C₂₂H₁₈CuN₁₀O₁₄S₄ [P1̄, no. 2]; HSE06; theoretical band gap 2.6 eV